Simulation summary

With GGA-PBEsol, we obtain for Y5Ge (space group C2/m) a lowest Γ-point phonon frequency excluding acoustic modes (imaginary reported as negative) of 36.23 cm-1.